CrP4 in Immm by DFT-r2SCAN (remark: doubtful: it relaxed to a cell whose proportions differ from the given one's by over 8%; another spin order may be lower) -> net magnetic moment per formula unit 2.12 μB
NbFeGe in P-62m by DFT-r2SCAN -> magnetic moment 0.00 μB per formula unit
CsFeF6 in R-3m by mTASK (remark: another spin order may be lower) -> net magnetic moment per formula unit 3.00 μB
Sr3Hg2 in P4/mbm by DFT-r2SCAN -> total spin moment per formula unit 0.00 μB
EuTa2O6 in P4/mmm by DFT-PBE -> total spin moment 0.00 μB per formula unit
Mn2Fe2CoNi3 in Fmmm by DFT-PBEsol (remark: doubtful: the cells may differ in a second way, such as a distortion that only some of them made, so their differences needn't come from the stated change) -> total spin moment per formula unit 0.00 μB
CsIn5S8 in C2/m by DFT-r2SCAN -> magnetic moment 0.00 μB per formula unit
Ca8CoNi3 in Pm by DFT-PBEsol -> net moment 0.07 μB/formula unit
RhZnSb in Pnma by DFT-PBEsol -> magnetic moment 0.00 μB/formula unit
Hf8TiFe11 in I4/m by DFT-PBE (remark: another spin order may be lower) -> total spin moment 5.16 μB/formula unit
YCu3O6 in P6/mmm by DFT-r2SCAN -> total spin moment 0.00 μB/formula unit
NbAg in P4/nmm by DFT-r2SCAN -> magnetic moment per formula unit 0.00 μB